First-principles data

Q: What does N12 give for CoIrCeSi<sub>2</sub> [F222, no. 22]?
A: The magnetic moment is 0.2 Bohr magnetons per atom.

Q: What does r2SCAN+rVV10 give for MnAsSe<sub>4</sub> [C2/m, no. 12]?
A: The u<sub>rms</sub>(Se) along a at 298 K is 0.135 Å, the rms vibrational amplitude of Se in the b direction at 298 K is 0.099 Å and the rms displacement of Se along c at 298 K is 0.099 Å.

Task: estimate the r2SCAN+U result for Pt<sub>2</sub>NiO<sub>6</sub> [P-31m, no. 162] (at 300 K) (remark: metallic, and in good metals electrons carry most of the heat; the lattice part leaves out scattering by electrons, so may be too high).
Answer: κ<sub>ph</sub> ∥ a 26 W/(m K), lattice contribution to the b-axis thermal conductivity 26 W/(m K) and lattice thermal conductivity κ<sub>l</sub> in the c direction 11 W/(m K)

Task: estimate the dielectric-dependent PBE0 result for amorphous Si0.9Sc0.1O1.95 on GaN (remark: a learned potential made the glass).
Answer: calculated insulator band gap 9.126 eV

Q: What does DFT-PBEsol give for Nb3VAu2 [P1]?
A: The DOS near E<sub>F</sub> (about ±0.4 eV) is 0.946 states/eV per atom, the highest zone-center phonon frequency of the computed cell is 239.1 cm-1 and the ΔE<sub>mix</sub> vs. C2/m V<sub>2</sub>Au and C2/m Nb<sub>2</sub>Au is 23.39 meV/atom.

Task: estimate the r2SCAN shifted to the HSE06 gap + SOC result for BiCa<sub>3</sub>I<sub>3</sub> [Pm-3m, no. 221].
Answer: long-wavelength refractive index 2.39, optical permittivity ε<sub>opt</sub> 5.70, refractive index at 589 nm 2.65, photon energy at which the direct absorption coefficient reaches 1 μm⁻¹ 1.52 eV, calculated absorption onset relative to the band gap 0.02 eV and photon energy at which the direct absorption coefficient reaches 10 μm⁻¹ 2.36 eV

Q: What does r2SCAN + SOC give for electrons in Ba2ScInS5 [Cmc21]?
A: The 900 K Seebeck coefficient when doped to 1e+18 carriers per cubic centimeter is -614 μV K⁻¹, the 900 K Seebeck coefficient when doped to 1e+19 carriers per cubic centimeter is -416 μV K⁻¹, the 900 K Seebeck coefficient when doped to 1e+20 carriers per cubic centimeter is -225 μV K⁻¹ and the 900 K Seebeck coefficient when doped to 1e+21 carriers per cubic centimeter is -64 μV K⁻¹.

Q: What does MACE-MPA-0 (machine-learned potential) give for PbHg3S3Te [R3m] (remark: without LO-TO splitting)?
A: The highest phonon wavenumber at q = 0 (without LO–TO splitting) is 226 cm-1.

Task: estimate the DFT (r2SCAN) result for RhCoHfMg [F-43m, no. 216].
Answer: Hf-5d N(E<sub>F</sub>) per eV per Hf atom 0.49, Co-3d N(E<sub>F</sub>) per eV per Co atom 0.26 and Rh-4d N(E<sub>F</sub>) per eV per Rh atom 0.22

Q: What does DFT (r2SCAN) give for Pt<sub>2</sub>La<sub>2</sub>SbP [P3m1, no. 156]?
A: The cell parameter a is 4.413 Å, the unit cell dimension c is 8.375 Å, the D<sub>calc</sub> is 9.648 g/cm3 and the mean nearest-neighbor separation is 2.776 Å.

Q: What does r2SCAN+U give for tetragonal Ruddlesden–Popper La4310?
A: The magnetic moment is 0.2 Bohr magnetons per atom.

Q: What does hybrid DFT (HSE06) give for UMgBa<sub>2</sub>O<sub>6</sub> [Fm-3m, no. 225]?
A: The calculated bandgap is 3.9 eV.

Q: What does DFT (r2SCAN) give for Al<sub>16</sub>ScN<sub>17</sub> [Cmc2<sub>1</sub>, no. 36] (remark: without LO-TO splitting)?
A: The highest phonon wavenumber at q = 0 (without LO–TO splitting) is 910 cm-1.

Task: estimate the DFT (r2SCAN) result for ZnAuSr<sub>3</sub> [Pmmn, no. 59].
Answer: ρ × λ (worst axis) 26.9 ×10⁻¹⁶ Ω m²

Task: estimate the hybrid DFT (HSE06) result for antisite vanadium on the Cd sublattice in brannerite-type cadmium metavanadate [C2/m, no. 12].
Answer: E(3+/2+) - E<sub>VBM</sub> 1.53 eV, E<sub>CBM</sub> - E(3+/2+) 2.15 eV, E(2+/+) - E<sub>VBM</sub> 1.67 eV, E<sub>CBM</sub> - E(2+/+) 2.01 eV, E(+/0) - E<sub>VBM</sub> 2.99 eV and E<sub>CBM</sub> - E(+/0) 0.70 eV

Q: What does hybrid DFT (HSE06) give for V<sub>2</sub>MnTeO<sub>7</sub> [P-1, no. 2]?
A: The largest magnitude of the magnetisation integrated over one Mn-centred atomic sphere is 4.14 Bohr magnetons and the largest magnitude of the magnetisation integrated over one V-centred atomic sphere is 0.82 Bohr magnetons.

Task: estimate the TM result for Zn2Cd2SSeTe2 [C2] (1 + 1 superlattice) (remark: doubtful: it includes the strain energy of another functional's geometry).
Answer: E<sub>form</sub> -0.5 eV atom⁻¹

Q: What does DFT (r2SCAN) give for the (010) facet of AlSm2S [#63]?
A: The work function φ is 3.0 eV.

Q: What does r2SCAN+U give for FeTiMoO6 [P42nm]?
A: The main component V<sub>zz</sub> of the EFG tensor at Mo is 2.06 ×10²¹ V/m², the η of the EFG at Mo is 0.71, the size of the Mo NMR quadrupolar coupling C<sub>Q</sub> is 1.10 MHz and the highest-frequency Mo NQR line is 0.304 MHz.

Task: estimate the DFT (r2SCAN) result for a (10-11)-oriented MnAg<sub>6</sub>F<sub>12</sub> surface [R-3, no. 148] (F termination above Ag, F and Ag).
Answer: work function φ 6.2 eV

Q: What does hybrid DFT (HSE06) give for LaYSeS [R3m]?
A: The DOS near E<sub>F</sub> (about ±0.4 eV) is 0.360 states/eV per atom.

Q: What does DFT (LDA) give for Zn<sub>2</sub>CdMg<sub>2</sub>Te<sub>5</sub> [R3m, no. 160] (remark: doubtful: it includes the strain energy of another functional's geometry)?
A: The E<sub>form</sub> is -0.5 eV atom⁻¹.

Q: What does DFT (r2SCAN) give for Ti<sub>6</sub>Cs<sub>2</sub>O<sub>13</sub> [C2/m, no. 12]?
A: The calculated smallest direct band-gap energy E<sub>g</sub>,dir is 3.21 eV.

Q: What does DFT (r2SCAN) give for Sr3LaCu4O8 [Pmc21]?
A: The energy above hull (E<sub>hull</sub>) is 18 meV/atom, the cohesive energy of the solid is 5.04 eV atom⁻¹ and the D<sub>calc</sub> is 5.88 g/cm3.